- La3Pt2P4 (space group C2/m): r²SCAN theoretical SOC-corrected band gap 0.00 eV
- C15H11NO2S6 (space group P-1): r²SCAN+rVV10 average volume of carbon atoms by Bader partitioning 9.5 Å³, average volume of hydrogen atoms by Bader partitioning 6.2 Å³, average volume of oxygen atoms by Bader partitioning 14.6 Å³, average volume of nitrogen atoms by Bader partitioning 16.0 Å³, average volume of sulfur atoms by Bader partitioning 25.4 Å³